Computed values

Task: estimate the PBEsol result for Li2CuSb (space group No. 216) (uniaxial strain ε = +2% along [111]) (remark: without LO-TO splitting).
Answer: top optical phonon 366 cm⁻¹

Task: estimate the r²SCAN+rVV10 result for Na2Be3Al2F14 (space group No. 11) (remark: without LO-TO splitting).
Answer: top optical phonon 947 cm⁻¹

Task: estimate the HSE06 result for KBiNb2O7 (space group No. 1) (remark: without LO-TO splitting).
Answer: top optical phonon 984 cm⁻¹

Task: estimate the PET-OMat-S (machine-learned potential) result for hcp Cd (space group No. 194) (uniaxial strain ε = +1.6% along [0001]) (remark: without LO-TO splitting).
Answer: top optical phonon 90 cm⁻¹